Simulation summary

Q: What does PBE give for orthorhombic Ga2AlNP2 (#44)?
A: The volume of the conventional unit cell is 205.5 Å³ and the number of atoms in the cell is 12.

Q: What does r2SCAN+rVV10 give for NiRhTe4 (C2/m)?
A: The volume of the conventional unit cell is 281.6 Å³ and the number of formula units Z is 2.

Q: What does PBE+D3(BJ) give for trigonal ordered Sn0.8Ge0.2Se2 (#164)?
A: The volume of the unit cell (15 atoms) is 371.7 Å³.

Task: estimate the SevenNet-l3i5+D3(BJ) (machine-learned potential) result for triclinic Hf2N2O (#2).
Answer: volume of the unit cell 248.8 Å³ and number of atoms in the cell 20